Q: What does LDA give for InAl3Sb3As (space group P3m1)?
A: The calculated E_gap is 0.00 eV.